{"formula": "ScZrTiOs3", "sg": "I4/mmm", "xc": "DFT-r2SCAN", "formation energy per atom [eV atom⁻¹]": -0.62}
{"formula": "Ba2GaSn4", "sg": "P21/m", "xc": "DFT-r2SCAN", "formation energy per atom [eV atom⁻¹]": -0.52}
{"formula": "La2GaTe", "sg": "R-3m", "xc": "optB88-vdW", "formation energy per atom [eV atom⁻¹]": -1.07}
{"formula": "LaCoCuAl5", "sg": "Imm2", "xc": "DFT-r2SCAN", "formation energy per atom [eV atom⁻¹]": -0.46}
{"formula": "BaPd3Al5", "sg": "Cmcm", "xc": "DFT-r2SCAN", "formation energy per atom [eV atom⁻¹]": -0.71}
{"formula": "Na2ScCrF8", "sg": "Cmmm", "xc": "r2SCAN+U", "formation energy per atom [eV atom⁻¹]": -3.44}
{"formula": "YRu2BP", "sg": "Cmcm", "xc": "DFT-PBEsol", "formation energy per atom [eV atom⁻¹]": -0.75}
{"formula": "B11 TiAu", "xc": "vdW-DF-cx", "formation energy per atom [eV atom⁻¹]": -0.47}
{"formula": "Ca3IrZn", "sg": "P21/c", "xc": "DFT-r2SCAN", "formation energy per atom [eV atom⁻¹]": -0.31}
{"formula": "YSc3Al4Sn4", "sg": "Cm", "xc": "DFT-HSE06", "formation energy per atom [eV atom⁻¹]": -0.48}
{"formula": "Ba3Sr3Ca", "sg": "P63/m", "xc": "vdW-DF-cx", "remark": "doubtful: it includes the strain energy of another functional's geometry", "formation energy per atom [eV atom⁻¹]": 0.16}
{"formula": "Pd5Si2", "sg": "C2/c", "xc": "DFT-r2SCAN", "formation energy per atom [eV atom⁻¹]": -0.60}
{"formula": "Zr6IrSe2", "sg": "P-62m", "xc": "SevenNet-l3i5 (machine-learned potential)", "formation energy per atom [eV atom⁻¹]": -0.81}
{"formula": "rock salt uranium monoxide", "xc": "r2SCAN+U", "formation energy per atom [eV atom⁻¹]": -2.41}
{"formula": "Cu2PbSe2Te", "sg": "Imm2", "xc": "PET-MAD-S 1.6 (machine-learned potential)", "formation energy per atom [eV atom⁻¹]": -0.22}
{"formula": "Mg3Pd", "sg": "P63/mmc", "xc": "DFT-r2SCAN", "formation energy per atom [eV atom⁻¹]": -0.39}